Simulation summary

Sn2GeI6 (R-3) / r2SCAN+rVV10 / theoretical bandgap energy 2.06 eV